| crystal | symmetry | functional | remark | result |
|---|---|---|---|---|
| cubic ScZrCoPt | F4̄3m | r²SCAN | - | unit cell volume (16 atoms) 277.8 Å³ |
| tetragonal Sc₂NiAu | P4/mmm | r²SCAN | - | unit cell volume 69.96 Å³; number of atoms in the cell 4 |
| CrMn11P23N | P1 | r²SCAN | - | unit cell volume (36 atoms) 490.0 Å³; volume per atom 13.61 Å³ |
| Ti3Sb | I4/mcm | PET-OMAD-S (machine-learned potential) | - | unit cell volume (32 atoms) 564.4 Å³ |
| In7P6Sb | R3m | PBEsol | - | unit cell volume (hexagonal axes) 1117 Å³; number of atoms in the cell 42 |
| B1 CaO | - | PET-MAD-S 1.6 (machine-learned potential) | - | unit cell volume 110.5 Å³; number of atoms in the cell 8 |
| orthorhombic CoZnSiO₄ | Imma | rigid-ion Morse (force field) | - | unit cell volume (28 atoms) 276.8 Å³ |
| orthorhombic CaS₃ | Pmm2 | PBE | doubtful: the k-mesh, or the interpolation on it, may be too coarse | unit cell volume 88.81 Å³; number of atoms in the cell 4 |